ordered Hf0.5Zr0.5O2 (space group No. 7), La–Sc complex (La_Zr–Sc_Hf), long-range-ordered alloy by r2SCAN -> metastable transition level above valence band (0/-1) 0.52 eV, metastable transition level above valence band (-1/-2) 0.41 eV
monoclinic ZrO2 (space group No. 14), Mg–N complex (Mg_Zr–N_O) by HSE06 -> metastable transition level above valence band (+4/+3) 0.37 eV, metastable transition level below conduction band (+4/+3) 4.84 eV, metastable transition level above valence band (0/-1) 2.60 eV, metastable transition level below conduction band (0/-1) 2.61 eV, metastable transition level above valence band (-1/-2) 2.61 eV, metastable transition level below conduction band (-1/-2) 2.59 eV
ZrSiO4 (space group I41/amd), F on O's site next to interstitial H by HSE06 -> metastable transition level above valence band (+2/+1) 5.47 eV, metastable transition level below conduction band (+2/+1) 0.98 eV, metastable transition level above valence band (+1/0) 2.45 eV, metastable transition level below conduction band (+1/0) 4.00 eV
hexagonal La2O3 (space group No. 164), vacancy–H complex (V_O–H_i) by r2SCAN (remark: the atom fills the vacancy) -> metastable transition level above valence band (+2/+1) 0.36 eV, metastable transition level above valence band (+1/0) 4.04 eV, metastable transition level above valence band (0/-1) 4.05 eV
alpha-Al2O3, O–O complex (O_i–O_i) by r2SCAN (remark: O_i–O_i(-4) may not be converged) -> metastable transition level above valence band (-3/-4) 3.42 eV
AlN, Sc–N complex (Sc_Al–N_i) by r2SCAN -> metastable transition level above valence band (-2/-3) 3.55 eV
m-HfO2, Nb–S complex (Nb_Hf–S_O) by HSE06 (remark: a level of Nb_Hf–S_O may be missing) -> metastable transition level above valence band (+3/+2) 2.24 eV, metastable transition level below conduction band (+3/+2) 3.45 eV, metastable transition level above valence band (+2/+1) 1.28 eV, metastable transition level below conduction band (+2/+1) 4.40 eV
monoclinic Ga2O3, gallium–oxygen divacancy (V_Ga–V_O) by HSE06 (remark: a lower state of v_Ga–v_O(+2) may be missing; v_Ga–v_O can rearrange into a lower defect) -> metastable transition level above valence band (+2/+1) 1.41 eV, metastable transition level below conduction band (+2/+1) 2.78 eV